First-principles data

Formula, Symmetry, Functional, Remark, Result
triclinic Na5Cu3(PO4)4, P-1, r2SCAN meta-GGA, -, DOS at the Fermi level 0.072 per eV per atom
Li2BeCl4, I-42m, r2SCAN meta-GGA, -, magnitude of the Be quadrupole coupling constant 0.013 MHz; highest-frequency Be NQR line 0.006 MHz; main component V_zz of the EFG tensor at Cl 8.24 ×10²¹ V/m²; chlorine electric field gradient (EFG) asymmetry parameter 0.60; magnitude of the Cl quadrupole coupling constant 16.3 MHz; highest-frequency Cl NQR line 8.62 MHz
hexagonal MnCuGa, P-62m, r2SCAN meta-GGA, -, magnitude of the Ga quadrupole coupling constant 25.1 MHz; highest-frequency Ga NQR line 12.6 MHz
half-Heusler DyNiBi, -, HSE06 hybrid DFT, -, thermoelectric power of the undoped crystal at 300 K 161 μV K⁻¹; thermoelectric power of the undoped crystal at 600 K 69 μV K⁻¹; thermoelectric power of the undoped crystal at 900 K 37 μV K⁻¹
trigonal W3MoSe4S4, P3m1, r2SCAN+rVV10, -, shortest Mo–S bond length 2.42 Å; shortest W–S bond length 2.42 Å; shortest W–Se bond length 2.52 Å
monoclinic MgCrSiO5, C2/c, r2SCAN+U, -, energy separation to the next valence band of the same spin 0.00 eV
cubic LiB6, Pm-3m, r2SCAN meta-GGA, -, reflectivity difference ΔR between polarisations at λ = 800 nm 0 points
In0.25Ga0.75As/Al0.0625Ga0.9375As0.875P0.125 on GaAs(001), -, HSE06 + SOC, -, ΔE_c (second layer relative to the first layer) 0.324 eV; ΔE_v (first layer relative to the second layer) 0.182 eV; theoretical energy gap of the first layer 0.950 eV; theoretical energy gap of the second layer 1.46 eV
Sc3Si2, P4/mbm, DFT-LDA, -, mean density of states in a window of roughly ±0.2 eV centred on E_F 1.037 states/eV per atom
MgGa2GeO6, C2/c, r2SCAN meta-GGA, -, magnetic moment 0.00 Bohr magnetons per atom
orthorhombic SrNp2N4, Cmcm, r2SCAN meta-GGA, -, average Bader volume per Sr atom 16.6 Å3; average Bader volume per Np atom 16.5 Å3; average Bader volume per N atom 14.5 Å3
Sc2GeSe, I41/amd, r2SCAN meta-GGA, -, formation energy -1.43 eV per atom
tetragonal La2YAg2, P4/mbm, r2SCAN meta-GGA, -, main component V_zz of the EFG tensor at Ag 12.3 ×10²¹ V/m²; silver electric field gradient (EFG) asymmetry parameter 0.40
orthorhombic YMn6Co6, Immm, r2SCAN + SOC, -, theoretical (BH)_max 183 kJ/m³; spin magnetization μ₀M 0.96 T
CaY3, P-6m2, r2SCAN meta-GGA, -, interband contribution to ε_2 at 0.5 eV 49; interband contribution to ε_2 at 0.75 eV 32; interband contribution to ε_2 at 1 eV 26; interband contribution to ε_2 at 1.25 eV 20; interband contribution to ε_2 at 1.5 eV 21; interband contribution to ε_2 at 2 eV 17
monoclinic Rb6AlSb3, P21/m, r2SCAN + SOC, "The undoped crystal's own electrons and holes change the coefficient by 10 μV/K or more up to 10¹⁸ per cm³ at 600 K and up to 10¹⁹ at 900 K, and the second set's often at heavier doping and lower temperature too. Those values, of which some even have their sign reversed, hang on the gap, and on giving electrons and holes the same relaxation time. r2SCAN usually makes a gap too narrow. HSE06 gives these bands a gap of 0.89 eV", thermoelectric power of the undoped crystal along its lowest-resistivity direction at 600 K -600 μV K⁻¹; thermoelectric power of the undoped crystal along its lowest-resistivity direction at 900 K -454 μV K⁻¹; intrinsic S at T = 600 K along the principal axis with the second-largest σ -528 μV K⁻¹; intrinsic S at T = 900 K along the principal axis with the second-largest σ -395 μV K⁻¹; thermoelectric power of the undoped crystal along its least conducting principal axis at 600 K -393 μV K⁻¹; thermoelectric power of the undoped crystal along its least conducting principal axis at 900 K -280 μV K⁻¹